Calculated properties

* cubic Rh$_3$InC (space group Pm$\bar{3}$m, #221): r²SCAN plasmonic quality −ε1/ε2 at 633 nm 0.07, sunlight absorbed by an opaque piece 44 %, daylight through a 10 nm film 23 %, mean interband ε2 from 800 to 2500 nm 37